Calculated properties

r2SCAN+rVV10 predicts that CsLiNpS$_{3}$ [Cmcm] has a largest spin moment within a sphere of 2.92 μB.
r2SCAN with HSE06's shift gives amorphous K/Ti-doped SiO$_{2}$ (13 cation % K and 6 cation % Ti) (remark: a learned potential made the glass) a refractive index at 633 nm of 1.493.
r2SCAN gives the LuTi$_{7}$N$_{8}$(100) surface [Fm$\bar{3}$m] a surface energy of 1.38 J/m².
r2SCAN+rVV10 predicts that BiMgAuTe$_{3}$ [P2$_{1}$/m] has a bulk modulus of 35 GPa.